At the r2SCAN level, a ScNiGa₅(113) slab in P4/mmm, No. 123 (spin-restricted) shows an E_surf of 1.06 J/m2.

At the r2SCAN level, the (0001) surface of BaGa in R-3m shows an E_surf of 0.30 J/m2.

According to HSE06, the (110) surface of HfRuFeGa in F-43m (4.3 Å film) (remark: doubtful: it includes the strain energy of another functional's geometry) has an E_surf of 1.38 J/m2.

According to r2SCAN, a Zr₄C₂SbS(11-20) slab in P-6m2, No. 187 (8.5 Å thick film) has an E_surf of 1.97 J/m2.

At the r2SCAN+rVV10 level, the (101) surface of Sr3Ga2O6 in P1 shows an E_surf of 1.15 J/m2.

At the r2SCAN level, a Heusler Rh₂MnSn(110) slab in Fm-3m, No. 225 shows an E_surf of 1.56 J/m2.

According to r2SCAN, a Sr₂InIrO₆ double perovskite(011) slab (half a plane of In termination above O) has an E_surf of 1.16 J/m2.

According to HSE06, a TiIn(110) slab in Pmma, No. 51 (10.2 Å thick film) (remark: doubtful: it includes the strain energy of another functional's geometry) has an E_surf of 1.38 J/m2.

At the r2SCAN level, a CaMgAl₂Si₂N₆(101) slab in Pc, No. 7 (remark: may be polar) shows an E_surf of 1.98 J/m2.

According to r2SCAN, the (100) surface of Cu2MnIn in Fm-3m (ending in half a plane of Cu over MnIn) has an E_surf of 1.46 J/m2.

According to r2SCAN, the (101) surface of HoPd2Si in Pnma has an E_surf of 1.47 J/m2.

According to r2SCAN+rVV10, the (010) surface of copper(II) hexafluoroantimonate (CuSb₂F₁₂) in P-1, No. 2 (half a plane of Cu termination above 6 F) has an E_surf of 0.36 J/m2.

At the r2SCAN+rVV10 level, a PbSiP₂(310) slab in I-42d, No. 122 (remark: perhaps lowered by a distortion) shows an E_surf of 0.75 J/m2.

At the r2SCAN level, a NiPdTe(100) slab in Pnma, No. 62 (Te termination above Ni) shows an E_surf of 0.81 J/m2.

At the r2SCAN+rVV10 level, a C₆Te₂F₁₂(010) slab in P2₁/c, No. 14 shows an E_surf of 0.12 J/m2.

At the r2SCAN+rVV10 level, a PrZn(11-20) slab in P6₃/mmc, No. 194 shows an E_surf of 1.20 J/m2.